Simulation summary

When SrCdAsI (space group R-3m) (+2% (0001) biaxial strain) is calculated with r²SCAN+D3(BJ), the lattice constant a is 4.599 angstrom, the length of lattice vector c is 43.36 angstrom, the ρ_calc is 5.042 g cm⁻³, the average nearest-neighbor distance ⟨d_NN⟩ is 3.010 angstrom, the minimum first-shell distance around Cd is 2.783 angstrom and the longest Cd–neighbour distance in the first coordination sphere is 2.786 angstrom.